DFT results

Compound  Method  Remark  Result
amorphous silicon-nitrogen (70 at.% Si and 30 at.% N, mass density 2.268 g cm⁻³)  r2SCAN+rVV10  a learned potential made the glass  phonon heat capacity C_v(100 K) in the harmonic approximation 0.248 kJ/(kg K); phonon heat capacity C_v(150 K) in the harmonic approximation 0.416 kJ/(kg K); phonon heat capacity C_v(200 K) in the harmonic approximation 0.549 kJ/(kg K); phonon heat capacity C_v(250 K) in the harmonic approximation 0.651 kJ/(kg K); phonon heat capacity C_v(300 K) in the harmonic approximation 0.729 kJ/(kg K); phonon heat capacity C_v(400 K) in the harmonic approximation 0.833 kJ/(kg K)
amorphous Zn54Ga29Al17 oxide  r2SCAN+rVV10  a learned potential made the glass  phonon heat capacity C_v(100 K) in the harmonic approximation 0.232 kJ/(kg K); phonon heat capacity C_v(150 K) in the harmonic approximation 0.335 kJ/(kg K); phonon heat capacity C_v(200 K) in the harmonic approximation 0.417 kJ/(kg K); phonon heat capacity C_v(250 K) in the harmonic approximation 0.479 kJ/(kg K); phonon heat capacity C_v(300 K) in the harmonic approximation 0.525 kJ/(kg K); phonon heat capacity C_v(400 K) in the harmonic approximation 0.585 kJ/(kg K)
amorphous La0.55Si0.45O1.725  r2SCAN+rVV10  a learned potential made the glass  phonon heat capacity C_v(500 K) in the harmonic approximation 0.501 kJ/(kg K); phonon heat capacity C_v(600 K) in the harmonic approximation 0.522 kJ/(kg K)
amorphous Si41Ge17Te42  r2SCAN+rVV10  a learned potential made the glass  phonon heat capacity C_v(100 K) in the harmonic approximation 0.191 kJ/(kg K); phonon heat capacity C_v(150 K) in the harmonic approximation 0.236 kJ/(kg K); phonon heat capacity C_v(200 K) in the harmonic approximation 0.263 kJ/(kg K); phonon heat capacity C_v(250 K) in the harmonic approximation 0.281 kJ/(kg K); phonon heat capacity C_v(300 K) in the harmonic approximation 0.291 kJ/(kg K); phonon heat capacity C_v(400 K) in the harmonic approximation 0.304 kJ/(kg K)